Computed values

| compound | symmetry | method | remark | result |
|---|---|---|---|---|
| Fe₂GaAl | #47 | DFT-r2SCAN | - | net magnetic moment 0.00 μB/formula unit |
| Be(OH)₂ (beryllium hydroxide) | #137 | r2SCAN+rVV10 | - | net magnetic moment 0.00 μB per formula unit |
| MnBi₂AlO₆ | #146 | DFT-PBEsol | another spin order may be lower | total moment μ_tot 4.0 μB per formula unit |
| CaCr₂Bi₂ | #139 | DFT-r2SCAN | - | magnetic moment per formula unit 0.28 μB |